Simulation summary

## In2AlSb3 (space group P3m1)
PET-OMAD-S (machine-learned potential) results
unit cell volume: 195.9 Å³
number of formula units Z: 1

## SrGaB2S6 (space group R-3)
DFT-r2SCAN results
unit cell volume (hexagonal axes, Z = 3): 645.7 Å³
volume per atom: 21.52 Å³

## SrAg3Ga2 (space group C2/m)
PET-MAD-S 1.6 (machine-learned potential) results
unit cell volume: 509.5 Å³
number of atoms in the cell: 24

## Ga3Al2As3Sb2 (space group I-4m2)
DFT-PBE results
unit cell volume: 523.5 Å³
number of formula units Z: 2
volume per atom: 26.18 Å³

## metacinnabar (HgS)
Stillinger-Weber (force field) results
unit cell volume (Z = 4): 201.0 Å³
volume per atom: 25.13 Å³

## Zr5C4N (space group Immm)
DFT-r2SCAN results
unit cell volume (20 atoms): 257.6 Å³

## Al2Cu (space group P-3m1)
DFT-PBE results
unit cell volume (Z = 1): 44.25 Å³

## Sr2HgBiAs (space group P21/m)
r²SCAN+rVV10 results
unit cell volume (Z = 2): 332.3 Å³

## IrTe2 (space group P-3m1)
DFT-PBE results
unit cell volume (Z = 1): 75.46 Å³

## Ba2FeTaO6 (space group Fm-3m)
DFT-PBEsol results
unit cell volume: 528.9 Å³
number of formula units Z: 4
volume per atom: 13.22 Å³

## NiAs-type PtSn (space group P63/mmc)
PET-OMat-S (machine-learned potential) results
unit cell volume: 83.20 Å³
number of formula units Z: 2

## GaAlSb2 (space group Cm)
PET-MAD-S 1.6 (machine-learned potential) results
unit cell volume: 193.6 Å³
number of formula units Z: 2